Simulation summary

DFT (PBEsol) run on V3GaN (space group #63) finished: cell volume = 231.5 Å³, number of formula units Z = 4, volume per atom = 11.58 Å³